Simulation summary

We ran PBEsol on MnNi2Pd2Cu3 (space group P4mm) and found that its magnetization M is 0.48 Bohr magnetons per atom.

We ran r²SCAN on Ca4InO5 (space group I4/m) and found that its magnetization M is 0.00 Bohr magnetons per atom.

We ran PBEsol on RuRhNiCo (space group Cmm2, orthorhombic) and found that its magnetization M is 0.60 Bohr magnetons per atom.

When NiSe4 (space group P2/m) is calculated with r2SCAN+rVV10 (remark: the magnetic order is undecided), the magnetization M is 0.00 Bohr magnetons per atom.

When Sr6V9O2S22 (space group P-1, triclinic) is calculated with r²SCAN, the magnetization M is 0.28 Bohr magnetons per atom.

We ran r²SCAN on CoPd2Pt9 (space group P4/mmm) and found that its magnetization M is 0.00 Bohr magnetons per atom.

We ran r2SCAN+U on Rb2MnZr3O8 (space group R3m, rhombohedral) and found that its magnetization M is 0.00 Bohr magnetons per atom.

When BaTiO3 (barium metatitanate) (space group Amm2, orthorhombic) is calculated with r²SCAN, the magnetization M is 0.00 Bohr magnetons per atom.

We ran LDA on MnCoNi3 (space group Cm, monoclinic) and found that its magnetization M is 1.14 Bohr magnetons per atom.

We ran r2SCAN+U+rVV10 on CuMn3O8 (space group R-3m, rhombohedral) and found that its magnetization M is 0.67 Bohr magnetons per atom.

When MoFe3Pt4 (space group Pmma) is calculated with r²SCAN, the magnetization M is 1.19 Bohr magnetons per atom.

We ran r²SCAN on Y2Fe15Co2 (space group R-3m, rhombohedral) and found that its magnetization M is 2.20 Bohr magnetons per atom.

When PuBr2F (space group P63/mmc) is calculated with r2SCAN+rVV10, the magnetization M is 1.25 Bohr magnetons per atom.

When V4Ge2N (space group Pbam, orthorhombic) is calculated with r²SCAN, the magnetization M is 0.00 Bohr magnetons per atom.

We ran r2SCAN+rVV10 on cadmium tin diphosphide chalcopyrite and found that its magnetization M is 0.00 Bohr magnetons per atom.

When Cs2PbFeBr6 (space group Immm, orthorhombic) is calculated with r2SCAN+U+rVV10, the magnetization M is 0.00 Bohr magnetons per atom.